{"formula": "CdSiBi2", "sg": "I-42d", "case": "+2% uniaxial strain along [100], other dimensions held", "xc": "DFT (LDA)", "min. optical phonon freq. at Γ (imag. as negative) [cm^-1]": 20.69}
{"formula": "CuAlCOCl4", "sg": "P-1", "case": "+0.5% uniaxial strain along [100]", "xc": "rVV10", "min. optical phonon freq. at Γ (imag. as negative) [cm^-1]": 30.21}
{"formula": "MnFe2Al", "sg": "Fm-3m", "case": "on the lattice of MnFe2Ga", "xc": "DFT (r2SCAN)", "min. optical phonon freq. at Γ (imag. as negative) [cm^-1]": 157.9}
{"formula": "CdHgZn2Te4", "sg": "No. 82", "xc": "Stillinger-Weber (force field)", "min. optical phonon freq. at Γ (imag. as negative) [cm^-1]": 68.68}
{"formula": "Al2SbBi", "sg": "No. 166", "xc": "PET-OMat-S (machine-learned potential)", "min. optical phonon freq. at Γ (imag. as negative) [cm^-1]": 56.24}
{"formula": "MgPtCuGa", "sg": "No. 216", "xc": "HSE12s", "min. optical phonon freq. at Γ (imag. as negative) [cm^-1]": 92.51}
{"formula": "La3MgN", "sg": "No. 123", "xc": "PET-OMat-S (machine-learned potential)", "min. optical phonon freq. at Γ (imag. as negative) [cm^-1]": 72.24}
{"formula": "PtAu3", "sg": "C2/m", "case": "+2.4% biaxial strain in the (001) plane, other dimensions held", "xc": "EAM (force field)", "min. optical phonon freq. at Γ (imag. as negative) [cm^-1]": 36.53}